With r²SCAN with HSE06 band edges, we obtain for Be on B's site in BaSbO(BO3) (Pnma) (in the growth that favours it most) a formation energy with Fermi level in mid gap of 0.84 eV.

With DFT-r2SCAN, we obtain for La2RhPt7Ge (Amm2) a mean Bader basin volume (La) of 20.1 Å³, a mean Bader basin volume (Rh) of 18.7 Å³, a mean Bader basin volume (Pt) of 19.3 Å³ and a mean Bader basin volume (Ge) of 13.8 Å³.

With DFT-r2SCAN, we obtain for Na2NpTiS4 (P2/m) a mean Bader basin volume (Na) of 9.1 Å³, a mean Bader basin volume (Np) of 19.2 Å³, a mean Bader basin volume (Ti) of 11.1 Å³ and a mean Bader basin volume (S) of 30.0 Å³.

Calculations on a native O interstitial in MgZnO2 (P3m1) with r²SCAN with HSE06 band edges (remark: further charges may be stable) yield a zero phonon line (electron capture at charge +1) of 2.75 eV, a mean phonon energy (electron capture at charge +1) of 86 meV and an emission width at 300 K (electron capture at charge +1) of 0.67 eV.